Calculated properties

Calculations on LiPdCl<sub>3</sub> (space group R3c) with r2SCAN+rVV10 yield a calculated smallest direct gap of 1.12 eV.

With hybrid DFT (HSE06), we obtain for CsK<sub>2</sub>Cd<sub>3</sub>As<sub>3</sub> (space group P6<sub>3</sub>/mcm) a calculated smallest direct gap of 0.53 eV.